First-principles data

When Cr3RuAs4 in P2/m, no. 10 is calculated with PBEsol, the conventional cell volume is 123.8 Å³ and the number of atoms in the cell is 8. When wurtzite InN in P6_3mc, no. 186 is calculated with LDA, the conventional cell volume (Z = 2) is 59.78 Å³ and the volume per atom is 14.95 Å³. When WRuNi2 in I-4m2 is calculated with PBEsol, the conventional cell volume (8 atoms) is 99.43 Å³. When ZrTaMo2 in Fm-3m, no. 225 is calculated with r2SCAN, the conventional cell volume is 280.2 Å³, the number of atoms in the cell is 16 and the volume per atom is 17.51 Å³. When RbO2Cl in Cmcm, no. 63 is calculated with PBEsol+D3(BJ), the conventional cell volume is 300.8 Å³, the number of formula units Z is 4 and the volume per atom is 18.80 Å³. When Sr2SeTe in R-3m, no. 166 is calculated with PET-OMAD-S (machine-learned potential), the conventional cell volume (hexagonal axes) is 393.1 Å³ and the number of formula units Z is 3. We ran PET-MAD-S 1.6 (machine-learned potential) on ScTiH4 in R-3m, no. 166 and found that its conventional cell volume (hexagonal axes, 18 atoms) is 144.8 Å³. When Rb3KCl8 in P1 is calculated with PBEsol, the conventional cell volume is 406.9 Å³ and the number of formula units Z is 1. When KYLuF7 in Amm2, no. 38 is calculated with MS-PBEl, the conventional cell volume (Z = 2) is 343.9 Å³ and the volume per atom is 17.20 Å³. We ran r2SCAN on CuRhSe4 in P2_1/c, no. 14 and found that its conventional cell volume (12 atoms) is 225.8 Å³ and its volume per atom is 18.82 Å³. We ran PET-OMat-S (machine-learned potential) on CsMg4P3 in P4/mmm and found that its conventional cell volume (8 atoms) is 205.0 Å³. We ran HSE06 on ZrTi5Co4Si6 in Amm2, no. 38 and found that its conventional cell volume is 434.3 Å³ and its number of formula units Z is 2. When Pt2ZnSi2 in C2/m, no. 12 is calculated with HISS, the conventional cell volume is 158.2 Å³ and the number of formula units Z is 2. We ran r2SCAN on TaCoAl in Cmcm, no. 63 and found that its conventional cell volume is 170.8 Å³, its number of formula units Z is 4 and its volume per atom is 14.23 Å³. When CrTi3C2N2 in P3m1, no. 156 is calculated with r2SCAN, the conventional cell volume (8 atoms) is 77.47 Å³. We ran PBEsol on PdCo2Pt3Ni2 in P4mm, no. 99 and found that its conventional cell volume (Z = 1) is 103.0 Å³. When Si in C2/m is calculated with PBE, the conventional cell volume (16 atoms) is 341.0 Å³. We ran r2SCAN on Co2B in Fddd, no. 70 and found that its conventional cell volume (Z = 16) is 412.8 Å³. We ran PET-OMat-S (machine-learned potential) on PtNi2Cu in P-6m2 and found that its conventional cell volume is 50.22 Å³ and its number of formula units Z is 1. We ran MACE-MPA-0 (machine-learned potential) on Sc2BiS in R-3m and found that its conventional cell volume (hexagonal axes, Z = 3) is 263.1 Å³ and its volume per atom is 21.92 Å³. We ran PET-OMAD-S+D3(BJ) (machine-learned potential) on Ga5Al3Se8 in P3m1, no. 156 and found that its conventional cell volume is 368.1 Å³ and its number of formula units Z is 1. When Na2ZnP2O7 in P42/mnm is calculated with r2SCAN, the conventional cell volume is 610.1 Å³, the number of atoms in the cell is 48 and the volume per atom is 12.71 Å³. We ran r2SCAN+SOC on YTiIr2Al in I-4m2 and found that its conventional cell volume (Z = 2) is 183.9 Å³. We ran MACE-MPA-0 (machine-learned potential) on LuZrFeGe2 in C2/m, no. 12 and found that its conventional cell volume is 358.4 Å³ and its number of atoms in the cell is 20. We ran HSE06 on Cd2GeSiAs4 in I-4, no. 82 and found that its conventional cell volume is 394.5 Å³ and its number of formula units Z is 2. When RbO3I in R3m, no. 160 is calculated with r2SCAN, the conventional cell volume (hexagonal axes) is 278.6 Å³ and the number of atoms in the cell is 15. We ran LDA on beta-SiC and found that its conventional cell volume is 81.11 Å³ and its number of formula units Z is 4. When In2W3O12 in Pbcn is calculated with HSE06, the conventional cell volume (68 atoms) is 1297 Å³. When La6P3TeSe2 in C2/m is calculated with r2SCAN+rVV10, the conventional cell volume is 690.7 Å³ and the number of formula units Z is 2. We ran r2SCAN on Na3CrV2S6 in C2/m and found that its conventional cell volume is 433.2 Å³ and its number of atoms in the cell is 24. We ran r2SCAN on ZrAg3S4 in P-43m, no. 215 and found that its conventional cell volume is 226.7 Å³, its number of atoms in the cell is 8 and its volume per atom is 28.33 Å³. We ran PET-MAD-S 1.6 (machine-learned potential) on scheelite ZrGeO4 and found that its conventional cell volume is 251.1 Å³, its number of formula units Z is 4 and its volume per atom is 10.46 Å³.